DFT results

r2SCAN meta-GGA run on BaIn3Ga (Cmcm) finished: nearest neighbours (In–Ga) = 2.69 Å, nearest neighbours (Ba–In) = 3.69 Å